Simulation summary

According to DFT-PBEsol, LiAgSb$_2$ in P4/nmm has a crystallographic density D$_x$ of 6.951 g/cm³, an avg. NN distance r$_{NN}$ of 2.935 angstrom, a lattice parameter a of 4.348 angstrom, a c of 9.058 angstrom and an avg. NN distance at the Li site (12 neighbors) of 3.122 angstrom.
At the r2SCAN+rVV10 level, ordered Hg$_{0.5}$Zn$_{0.5}$Se in P$\bar{4}$m2 shows a crystallographic density D$_x$ of 6.90 g/cm³, a decomposition energy (negative if stable) of 27 meV per atom and an E$_{coh}$ per atom of 2.47 eV per atom.
At the DFT-r2SCAN level, LiMgTcSi in P4/nmm shows a crystallographic density D$_x$ of 4.56 g/cm³, an E$_{coh}$ per atom of 3.73 eV per atom and an electronic DOS g(E$_F$) of 0.32 per eV per atom.
According to DFT-r2SCAN, HfCo$_3$B$_2$ in R$\bar{3}$m has a crystallographic density D$_x$ of 10.52 g/cm³, an E$_{coh}$ per atom of 5.99 eV per atom and an electronic DOS g(E$_F$) of 0.314 per eV per atom.
At the DFT-r2SCAN level, Tl$_2$AlF$_5$·H$_2$O in Cmcm shows a crystallographic density D$_x$ of 6.00 g/cm³, a decomposition energy (negative if stable) of -8 meV per atom and an E$_{coh}$ per atom of 4.21 eV per atom.
According to DFT-PBEsol, FeAg$_3$ in Pm$\bar{3}$m (remark: not the ground state) has a crystallographic density D$_x$ of 10.02 g/cm³, an avg. NN distance r$_{NN}$ of 2.812 angstrom, a lattice parameter a of 3.977 angstrom, an average bond length from Ag to its 12 closest atoms of 2.812 angstrom and an average bond length from Fe to its 12 closest atoms of 2.812 angstrom.
At the r2SCAN+rVV10 level, Cs$_2$RbCaCl$_5$ in P4/mmm shows a crystallographic density D$_x$ of 2.90 g/cm³, a decomposition energy (negative if stable) of 36 meV per atom and an E$_{coh}$ per atom of 3.73 eV per atom.
According to DFT-r2SCAN, BiGaO$_3$ in Cm has a crystallographic density D$_x$ of 8.33 g/cm³, a decomposition energy (negative if stable) of 28 meV per atom and an E$_{coh}$ per atom of 4.40 eV per atom.